Computed values

formula  symmetry  case  method  remark  result
CaBiO3  R3  at 600 K  r²SCAN  -  lattice heat conductivity 2.1 W/(m K); isotope-pure lattice thermal conductivity (LTC) 2.1 W/(m K); κL at 100 nm grain size 1.7 W/(m K); lattice component of thermal diffusivity 0.79 mm²/s; CV 2.65 MJ/(m³ K); Cv-weighted anharmonic phonon linewidth as % of frequency 6.5
Ni2 Pd3 Pt4  Immm, no. 71  -  PBEsol+DMFT  -  computed band-gap energy 0.00 eV
Cu2NpCl6  P21/c  -  HSE  -  computed band-gap energy 2.27 eV
Cu2 S5 Sr2 Zr1  C2/m, no. 12  -  r²SCAN  -  DOS-weighted average phonon frequency ωav 179 cm-1; Debye temperature from the mean phonon frequency 343 K; maximum phonon gap 7 cm-1; zero-point vibrational energy 33.3 meV per atom; heat capacity per unit mass at constant volume and 298 K 0.418 J/g·K
As2 Co1 Mn1  Pmc21, no. 26  -  r²SCAN  -  largest sphere-integrated spin magnetic moment 3.26 Bohr magnetons; altermagnetic stabilisation energy, min E_other − min EAM -18 meV per magnetic atom
B1 La2 Pd4 Pt2 (101) surface  I4/mmm, no. 139  top layer LaPd2Pt, then B  r²SCAN  -  specific surface energy 1.01 J/m²
Ba5 Mn4 O21 Sm8  I4/m, no. 87  at 600 K  r2SCAN+U  -  frequency below which phonons contribute 50% of κL in 100 nm grains 47 cm-1; frequency below which phonons contribute 90% of κL in 100 nm grains 298 cm-1
Al1 O3 Sn1  P-31m, no. 162  -  GGA-PBEsol  -  lowest Γ-point phonon frequency excluding acoustic modes (imaginary reported as negative) 135.6 cm-1; ⟨ε∞⟩ 4.126; directionally averaged long-wavelength refractive index 2.031; birefringence Δn (ne − no) 0.273
RuMo2Se4  P-1  -  r2SCAN+SOC  The undoped crystal's own electrons and holes change the coefficient by 10 μV/K or more up to 10¹⁸ per cm³ at 600 K and up to 10¹⁹ at 900 K, and the second set's often at heavier doping and lower temperature too. Those values, of which some even have their sign reversed, hang on the gap, and on giving electrons and holes the same relaxation time. r2SCAN usually makes a gap too narrow. HSE06 gives these bands a gap of 0.85 eV  ratio of electrical conductivity to relaxation time along the highest-conductivity axis at 300 K without doping 0.00010 ×10¹⁸ per Ω m s; ratio of electrical conductivity to relaxation time along the highest-conductivity axis at 600 K without doping 0.045 ×10¹⁸ per Ω m s; ratio of electrical conductivity to relaxation time along the highest-conductivity axis at 900 K without doping 0.42 ×10¹⁸ per Ω m s; undoped σ/τ along the second-best conducting axis at 300 K 4.7e-05 ×10¹⁸ per Ω m s; undoped σ/τ along the second-best conducting axis at 600 K 0.026 ×10¹⁸ per Ω m s; undoped σ/τ along the second-best conducting axis at 900 K 0.29 ×10¹⁸ per Ω m s
B4 Mo2 Ti3 W1  Amm2, no. 38  -  r²SCAN  -  bulk modulus K 259 GPa
In3 Pd4 Sn1  Im-3m, no. 229  -  r²SCAN  -  In quadrupolar coupling constant CQ (absolute value) 51.6 MHz; highest nuclear quadrupole resonance frequency of indium 8.61 MHz; main component Vzz of the EFG tensor at Sn 0.00 ×10²¹ V/m²
Al3 Au2 Y2  C2/m, no. 12  -  r²SCAN  -  maximum ρλ over the transport axes 35.6 ×10⁻¹⁶ Ω m²
K16Zn8OTe15  Pmn21  -  r2SCAN+rVV10  -  bulk modulus K 20 GPa
Hf3 O8 Zr1  I-42m, no. 121  Sc_Zr, 1 in 5  HSE  -  computed maximum bandgap in the neighbourhood of the Fermi energy 6.081 eV; computed HOMO-LUMO gap 0.000 eV
As5 B6 Sb1  Pm, no. 6  -1% biaxial strain in the (100) plane  GLLB-SC  -  hole conductivity effective mass (directional harmonic mean) 0.243 m₀
O1 Zr3  R-3c, no. 167  -  r²SCAN  -  density ρ 6.68 g/cm3; energy relative to the most stable decomposition products -13 meV per atom; atomisation energy per atom 6.50 eV per atom; density of states at the Fermi energy 0.34 per eV per atom